Compound; Symmetry; System; Theory; Remark; Result
Zr4CoBi2; I4/mcm, No. 140; -; r²SCAN; -; "reflectance at 450 nm 46 %; reflectance at 550 nm 51 %; reflectance at 633 nm 49 %; reflectance at 650 nm 49 %"
Sr2CeCrO6; P21/c, No. 14; -; r2SCAN+U; -; "electron occupation of the 2p subshell per oxygen atom 4.9; occupied O 2p band centre relative to the VBM -2.39 eV"
ordered SnS1.2Se0.8; C2/m, No. 12; ultrathin sheet, 1 layer thick; PET-OMat-S+D3(BJ) (machine-learned potential); -; cleavage energy E_cl 0.33 J m-2
orthorhombic LaYO3; -; interstitial hydrogen (H_{i}); r2SCAN with HSE06 band edges; further charges may be stable; "(−/+) defect level above the top of the valence band 3.68 eV; (−/+) defect level below the bottom of the conduction band 2.63 eV"
CaPdO3; Cmcm, No. 63; -; r²SCAN; -; "a-axis electron effective mass 0.81 m0; m_e* along b 1.0 m0; electron effective mass m_e* along the c direction 5.0 m0"
B3 MgSe; -; -; r2SCAN+D3(BJ); without LO-TO splitting; maximum zone-center phonon frequency (no LO-TO splitting) 280 cm⁻¹
Na5Hf2F13; C2/m, No. 12; -; r²SCAN; -; "average Bader volume of Na 8.2 Å3; average Bader volume of Hf 9.6 Å3; average Bader volume of F 15.2 Å3"
BiSiTe3; P-31m; (11-26) surface, ending in Te (out of BiSiTe3) over Si0.5Te1.5 (out of BiSiTe3), BiSi0.5Te1.5 (out of BiSiTe3), BiSiTe2 (out of BiSiTe3) and BiSiTe3, from the bulk band edges; r2SCAN+rVV10; -; VBM depth below vacuum 5.02 eV
ScAuZn11; C2/m, No. 12; -; r²SCAN; -; DOS at the Fermi level (SOC included) 0.26 per eV per atom
Sc2Ni3Pd3; Pmmm, No. 47; -; r²SCAN; -; volume 14.1 Å^3/atom
YCo2AsN; Cmcm, No. 63; -; r²SCAN; -; density of states at the Fermi energy 0.52 per eV per atom
Fe3Ge; Pm-3m; -; r²SCAN; -; "mean net atomic charge of Fe from Bader analysis 0.16 e; mean net atomic charge of Ge from Bader analysis -0.49 e"
Nb0.75W0.25S2; R3m, No. 160; random solid solution; r2SCAN+rVV10; The cell didn't keep the structure that is given, since the atoms of one kind of site moved 0.49 Å together, its atoms lie 0.40 Å (rms) from their sites and it was strained by 18%, so its values are those of a distorted form; "mean absolute spin magnetic moment within Nb atomic spheres 0.18 μB; mean absolute spin magnetic moment within W atomic spheres 0.05 μB"
Ag6Sn5; C2/c, No. 15; -; r2SCAN+D3(BJ)-ATM; -; D(E) averaged from about 0.4 eV below to about 0.4 eV above E_F 0.356 states/eV per atom
CoSn4; Ccce, No. 68; lattice parameters set to AuSn4 values; MACE-MPA-0 (machine-learned potential); without LO-TO splitting; maximum zone-center phonon frequency (no LO-TO splitting) 141 cm⁻¹
Rb3NpF8; I4/mmm, No. 139; -; r2SCAN+U; -; "electron occupation of the 2p subshell per fluorine atom 5.5; occupied F 2p band centre relative to the VBM -2.24 eV"